Q: What does r2SCAN with HSE06 band edges give for a zinc atom occupying a copper lattice site in AgCu₂PSe₄ (space group I-42m) (remark: further charges may be stable)?
A: The transition level above valence band (+1/0) is 1.24 eV and the transition level below conduction band (+1/0) is 0.01 eV.